DFT results

crystal & symmetry & method & result \\
\hline
Cu₃MgFe₂O₈ & R3̄m & r2SCAN+U & formation energy relative to the convex hull 21 meV per atom; density of states at the Fermi level 0.29 per eV per atom; bare electronic specific heat coefficient γ 9.4 mJ/(mol K²); density 5.31 g/cc \\
Mg₃InGa₇ & Cmcm & r²SCAN & formation energy relative to the convex hull 103 meV per atom; cohesive energy 2.52 eV per atom; density of states at the Fermi level 0.29 per eV per atom; bare electronic specific heat coefficient γ 7.4 mJ/(mol K²); density 5.10 g/cc \\
Sc₁₁Ir₄Ga₉ & Cmmm & r²SCAN & formation energy relative to the convex hull 37 meV per atom; cohesive energy 4.90 eV per atom; density of states at the Fermi level 0.45 per eV per atom; bare electronic specific heat coefficient γ 25.7 mJ/(mol K²); density 7.15 g/cc; DFT+SOC formation energy -0.794 eV per atom \\
Cu₂NiAsS₄ & I4̄2m & r²SCAN & formation energy relative to the convex hull 98 meV per atom; cohesive energy 3.66 eV per atom; density of states at the Fermi level 0.22 per eV per atom; bare electronic specific heat coefficient γ 4.24 mJ/(mol K²); density 4.49 g/cc \\